DFT results

formula	space group	case	method	remark	result
Mg2CrTaN4	#10	neutral Ta vacancy (V_{Ta}), Ta-rich regime	r²SCAN	-	formation energy E_f 8.15 eV
Li3DySb2	#164	Sn atom occupying a Sb lattice site (Sn_{Sb}), defect formation energy minimized over growth conditions	r2SCAN with HSE06 band edges	further charges may be stable	defect formation enthalpy with the Fermi energy at midgap 0.07 eV
C10H10Cl4OTi2	P21/c	-	r2SCAN+rVV10	-	magnitude of C_Q(O) 2.11 MHz; highest zero-field quadrupole resonance frequency of the O nuclei 0.606 MHz
amorphous Si90Ge10 oxide	-	-	r2SCAN+rVV10	a learned potential made the glass; this method failed its lab check; its conductivities tend to be low	Allen-Feldman thermal conductivity at 100 K 0.447 W m⁻¹ K⁻¹; Allen-Feldman thermal conductivity at 150 K 0.613 W m⁻¹ K⁻¹; Allen-Feldman thermal conductivity at 200 K 0.726 W m⁻¹ K⁻¹; Allen-Feldman thermal conductivity at 250 K 0.808 W m⁻¹ K⁻¹; Allen-Feldman thermal conductivity at 400 K 0.954 W m⁻¹ K⁻¹; Allen-Feldman thermal conductivity at 500 K 1.01 W m⁻¹ K⁻¹